Computed values

Formula, Symmetry, Functional, Largest thickness-shear coupling k² [%], "Highest transverse thin-film piezoelectric coefficient e31,f [C m⁻²]", Highest piezoelectric harvester figure of merit [GPa]
Tl2HgSnSe4, No. 121, r2SCAN+rVV10 and r2SCAN, 2.1, 0.31, 0.46